{"formula": "TiTa3Nb3", "sg": "P2_1/m, No. 11", "xc": "DFT-r2SCAN", "density of states at the Fermi level with spin-orbit coupling [per eV per atom]": 1.45, "E_coh with spin-orbit coupling [eV per atom]": 6.59}
{"formula": "Ca2Ir3ZnSi4", "sg": "P-4m2, No. 115", "xc": "DFT-r2SCAN", "density of states at the Fermi level with spin-orbit coupling [per eV per atom]": 0.45, "E_coh with spin-orbit coupling [eV per atom]": 5.10}
{"formula": "BaPdZrTe3", "sg": "P21/m", "xc": "r²SCAN+rVV10", "density of states at the Fermi level with spin-orbit coupling [per eV per atom]": 0.12}